DFT results

DFT-PBEsol run on AgAu2Sn (No. 160) finished: unit cell volume (hexagonal axes) = 446.5 Å³, number of atoms in the cell = 24
r2SCAN+rVV10 run on niobium(IV) fluoride (No. 139) finished: cell volume V = 129.0 Å³, number of atoms in the cell = 10
DFT-r2SCAN run on Ba2ScPaO6 (No. 225) finished: cell volume (40 atoms) = 627.2 Å³
DFT-r2SCAN run on Cd4SnSiO8 (P2/m) finished: unit-cell volume = 166.7 Å³, number of formula units Z = 1
DFT-r2SCAN run on ZrNb3Fe (R3m) finished: conventional cell volume (hexagonal axes, 15 atoms) = 254.4 Å³
DFT-HSE06 run on Ag2ZnIn2S5 (No. 8) finished: volume of the unit cell (Z = 2) = 474.4 Å³
DFT-PBEsol run on ScNbSi (No. 129) finished: unit cell volume = 108.2 Å³, number of formula units Z = 2
DFT (LDA) run on ZnSbI (No. 11) finished: unit cell volume (Z = 2) = 189.4 Å³
r2SCAN+D3(BJ) run on NbCoTe2 (Cmce) finished: unit cell volume (32 atoms) = 707.1 Å³
HSE12s+SOC run on Bi6Se5 (No. 12) finished: unit-cell volume = 641.4 Å³, number of formula units Z = 2, volume per atom = 29.16 Å³
HSEsol run on sodium lanthanum disulfide (No. 166) finished: volume of the unit cell (hexagonal axes, Z = 3) = 298.6 Å³
DFT-r2SCAN run on Sc2MnZn16 (No. 160) finished: volume of the unit cell (hexagonal axes, Z = 3) = 853.9 Å³, volume per atom = 14.98 Å³
DFT-r2SCAN run on VMn2Rh (No. 123) finished: volume of the conventional unit cell (4 atoms) = 54.96 Å³
DFT-r2SCAN run on Li3VS3Te (No. 160) finished: unit cell volume (hexagonal axes) = 675.4 Å³, number of formula units Z = 3
DFT-PBEsol run on Sn3Ge3Se3Te2S (No. 38) finished: unit cell volume (Z = 2) = 609.1 Å³, volume per atom = 25.38 Å³
DFT-PBEsol run on YAgSSe (No. 4) finished: volume of the unit cell = 177.7 Å³, number of atoms in the cell = 8, volume per atom = 22.21 Å³